Computed values

Formula	Space group	Functional	Energy above the ground-state hull [meV/atom]	Cohesive energy Ec [eV/atom]	DOS at the Fermi level [per eV per atom]	Unenhanced Sommerfeld coefficient γ [mJ/(mol K²)]	D_calc [g/cm³]	Spin-orbit-corrected formation energy per atom [eV/atom]
Tl₂PbS₂	P-3m1	r2SCAN+rVV10	6	3.31	0.008	0.095	7.90	-0.423